Computed values

FeO5SbSr (No. 15) by r2SCAN+U => electron effective mass along a direction 2° from [001] 1.3 m0, conduction-band effective mass 2° off the bc-plane normal 2.3 m0, electron effective mass along the b axis 26 m0
AgK2Rb3Sb2 (No. 166) by PET-OMAD-S (machine-learned potential) => softest optical mode frequency at q = 0 (negative if unstable) 35.16 cm⁻¹
NdNi2Sb2 (P4/nmm) by DFT-r2SCAN => ε″ (interband, 3 eV) 11, ε″ (interband, 5 eV) 8.5
CsF6PtRb (No. 149) by SOGGA => softest optical mode frequency at q = 0 (negative if unstable) -44.11 cm⁻¹
Nb6NiV (No. 139) by DFT-r2SCAN => Nb 4d partial density of states at the Fermi level per eV per Nb atom 0.75, V 3d partial density of states at the Fermi level per eV per V atom 1.05, Ni 3d partial density of states at the Fermi level per eV per Ni atom 0.63
C6H4LiNO3 (No. 15) by r2SCAN+rVV10 => electron effective mass for density of states calculations 3.2 m0, Nc at 300 K 1.5e+20 per cm³, energy separation between the two lowest conduction bands 0.19 eV, mh 19 m0, valence band DOS mass 14 m0, effective DOS Nv (T = 300 K) 1.4e+21 per cm³
GaNi2Pt5 (No. 55) by DFT-r2SCAN => maximum integrated spin magnetization within an atomic sphere 1.01 Bohr magnetons, energy by which the best altermagnetic configuration is favored over the best non-altermagnetic one -43 meV per magnetic atom
Tl4Ta2S11 (P-1) by DFT-HSE06 => calculated Eg (direct) 2.19 eV, calculated Eg (with SOC) 2.09 eV, calculated direct gap Eg,dir with spin-orbit coupling included 2.14 eV
Cs2NaFeCl6 double perovskite (Fm-3m) by MACE-MPA-0 (machine-learned potential) => softest optical mode frequency at q = 0 (negative if unstable) 33.64 cm⁻¹
In4Pt3RhSr2 (No. 115) by DFT-r2SCAN => real permittivity ε′ at 633 nm -9.1, imaginary relative permittivity (2nk) at 633 nm 15
tetragonal PbTiO3(100) with a MoSi2(101) overlayer by r2SCAN+rVV10 (remark: this method failed a lab check: work of separation) => work of separation 1.76 J/m^2
AgTaZr2 (No. 47) by DFT-r2SCAN => DOS(EF) (with SOC) 0.81 per eV per atom